1. SnGeSeTe [P21/m, no. 11], +2% uniaxial strain along [010], other dimensions held: HSE06 (remark: doubtful: the step to a band edge, which was taken from another method's bands, may not hold here) calculated smallest direct gap 0.906 eV
2. Sr2Ag2Ge [C2/c, no. 15]: r²SCAN elastic stiffness constant C44 24.6 GPa, elastic stiffness constant C55 25.8 GPa, elastic stiffness constant C66 17.0 GPa, elastic stiffness constant C15 -6.3 GPa, elastic stiffness constant C25 6.8 GPa, elastic stiffness constant C35 -7.3 GPa
3. ZnInAlS4 [I-4, no. 82], +3% biaxial strain in the (100) plane, other dimensions held: r²SCAN+D3(BJ)-ATM average ε∞ 4.978, n∞ (orientational average) 2.231
4. Mn5Sn(PO4)6 [P1, no. 1]: r²SCAN+U mean net atomic charge of Mn from Bader analysis 1.88 e, mean net atomic charge of Sn from Bader analysis 2.75 e, mean net atomic charge of P from Bader analysis 3.90 e, mean net atomic charge of O from Bader analysis -1.48 e
5. RaMoF6 [R-3m, no. 166]: TASK (remark: doubtful: the cells may differ in a second way, such as a distortion that only some of them made, so their differences needn't come from the stated change) calculated widest gap in the density of states around EF 4.224 eV, calculated E_LUMO − E_HOMO 0.000 eV
6. Sr3Mg2Al4 [C2/m, no. 12]: SevenNet-0 (machine-learned potential) (remark: without LO-TO splitting) maximum zone-center phonon frequency (no LO-TO splitting) 250 1/cm
7. Pd3Bi2S2 [C2/m, no. 12]: r²SCAN DOS at EF with SOC 0.32 per eV per atom
8. Sc4AuC2S [P-6m2, no. 187]: r²SCAN (remark: metallic, and in good metals electrons carry most of the heat) ratio of bulk modulus to shear modulus 1.87, P-wave velocity VP 6.09 km/s, transverse acoustic velocity 3.40 km/s, mean sound velocity vm 3.79 km/s, Debye temperature TD 447 K, amorphous limit of the lattice thermal conductivity 1.1 W/(m K)
9. CaMg6ZnO8 [P4/mmm, no. 123]: r²SCAN average on-site harmonic force constant for calcium 300 N/m, average on-site harmonic force constant for magnesium 154 N/m, average on-site harmonic force constant for zinc 166 N/m, average on-site harmonic force constant for oxygen 175 N/m
10. Ba2Fe2OSe2Br2 [I4/mmm, no. 139]: r²SCAN (remark: doubtful: the cell is unstable against strain in DFT) elastic tensor component C11 61.19 GPa, elastic tensor component C12 82.70 GPa, elastic tensor component C13 28.87 GPa, elastic tensor component C33 84.23 GPa, elastic tensor component C44 26.16 GPa
11. Fe2PdS4 [P21/c, no. 14]: r²SCAN+rVV10 mass density 4.31 g/cm³, energy relative to competing phases 92 meV per atom, crystal binding energy relative to isolated atoms 4.24 eV/atom
12. rhombohedral LiNbO3 (11-20) on a monoclinic ZrO2 (110) substrate: r²SCAN+rVV10 work of separation W_sep 2.06 J m-2, shortest interfacial contact distance 2.00 Å, interface dipole potential 1.29 eV
13. amorphous Si0.75La0.25O1.88: r²SCAN+rVV10 (remark: a learned potential made the glass) glass-limit thermal conductivity at 300 K from Cahill's formula 0.89 W/(m K), glass-limit thermal conductivity from Cahill's formula for T ≫ ΘD 0.98 W/(m K), longitudinal wave velocity 4.88 km/s, transverse elastic wave velocity 2.76 km/s
14. ScZrInAl [P4mm, no. 99]: r²SCAN modulus of rigidity 44.9 GPa, E-modulus 115 GPa, Poisson's ratio 0.28, mass density 5.59 g/cm³, bulk modulus (K) 88.3 GPa, universal anisotropy index (5G_V/GR + KV/KR − 6) 1.1
15. CaCuP2 [Fmm2, no. 42]: r²SCAN plasma energy ħω_p 3.50 eV, root mean square (RMS) electron velocity on the Fermi surface 4.51 ×10⁵ m/s, product of electrical resistivity ρ and carrier mean free path λ 19.6 ×10⁻¹⁶ Ω m², minimum plasma frequency 1.42 eV, largest principal plasma frequency 4.45 eV, product of bulk resistivity and mean free path (ρ0λ) along the optimal axis 13.6 ×10⁻¹⁶ Ω m²
16. Ba4HfAs4 [P42/nmc, no. 137]: r²SCAN+rVV10 shifted to the HSE06 gap calculated energy difference ΔE (absorption onset minus band gap) 0.21 eV, energy at which direct absorption first reaches 10 per micrometre 2.01 eV, direct optical absorption coefficient α at λ = 589 nm 16 per μm, photovoltaic efficiency limit of a 0.5 μm film from direct optical transitions 27.7 %
17. PbSn2Se2Te [P3m1, no. 156]: HSE06 (remark: doubtful: the cell may not be fully relaxed) calculated smallest direct gap 0.231 eV
18. SrNi6Cu6 [Immm, no. 71]: r²SCAN ⟨V_Bader⟩(Sr) 15.6 Å^3, ⟨V_Bader⟩(Ni) 12.4 Å^3, ⟨V_Bader⟩(Cu) 12.3 Å^3
19. LaZnGa2Al [I-4m2, no. 119]: r²SCAN modulus of rigidity 46.0 GPa, E-modulus 115 GPa, Poisson's ratio 0.26, mass density 6.20 g/cm³, bulk modulus (K) 78.9 GPa, universal anisotropy index (5G_V/GR + KV/KR − 6) 0.08
20. A15 Zr3Sn [Pm-3n]: LDA formation energy -0.4 eV/atom
21. Y6PdS4 [Cmcm]: r²SCAN ⟨V_Bader⟩(Y) 17.3 Å^3, ⟨V_Bader⟩(Pd) 39.8 Å^3, ⟨V_Bader⟩(S) 26.9 Å^3
22. LiMnAs [F-43m]: r²SCAN modulus of rigidity 40 GPa, E-modulus 96 GPa
23. K4ZnAs2 [R-3m, no. 166], V_K, site 6c at 0 0 0.21, in the growth that favours it most: r²SCAN+rVV10 with HSE06 band edges (remark: further charges may be stable) formation energy at the VBM for charge state 0 1.29 eV, formation energy at the VBM for charge state -1 2.01 eV
24. La6SbP3S2 [C2/m], 121Sb Mössbauer spectrum: r²SCAN+rVV10 Sb isomer shift δ (vs. InSb) 0.93 mm/s, Sb quadrupole coupling constant -0.70 mm/s, electric field gradient Vzz at Sb 1.60 ×10²¹ V/m², quadrupole asymmetry parameter for antimony 0.95